DFT results

LAK predicts that NbCoNi2Al4 [P4/mmm] has a density of states N(E) averaged over approximately EF ± 0.2 eV of 0.524 states/eV per atom, a spin polarization around the Fermi energy of -19.20 % and a largest local magnetic moment (spin contribution) of 1.720 Bohr magnetons.

vdW-DF-cx gives La6Tl3In [Pmm2] (remark: doubtful) a density of states N(E) averaged over approximately EF ± 0.2 eV of 1.040 states/eV per atom.